Mo3Rb2O10 (space group Pnma, No. 62) by r2SCAN+U+rVV10 -> conventional cell volume 913.8 Å³, number of atoms in the cell 60, volume per atom 15.23 Å³